With r2SCAN, we obtain for the sodium erbium selenide NaErSe2 in R-3m, #166 a mean electronic permittivity of 5.38.
Calculations on the iron uranium sulfide FeU2S5 in C2/c, #15 (temperature: 300 K) with r2SCAN yield a lattice thermal conductivity of 2.3 W/(m K), an isotopically pure lattice thermal conductivity of 2.3 W/(m K), a lattice thermal conductivity in 100 nm grains of 1.6 W/(m K), a lattice thermal diffusivity of 1.2 mm²/s, an isochoric heat capacity of 1.88 MJ/(m³ K) and a heat capacity weighted anharmonic linewidth percent of frequency of 2.6.